Simulation summary

1. Bi2AgLiSe4 (P2/m), point defect Ag_Li^{0}, periodic cell with 32 atoms: rMS-RPBEl calculated largest energy gap near the Fermi level 0.321 eV, calculated HOMO-LUMO energy gap ΔEHL 0.321 eV
2. CdS (P1), neutral S vacancy (site 2 of 6), 36-atom cell: HISS calculated largest energy gap near the Fermi level 2.579 eV, calculated HOMO-LUMO energy gap ΔEHL 2.579 eV [experimental value: undoped CdS (wurtzite, P63mc): band gap 2.42 eV (at Γ)]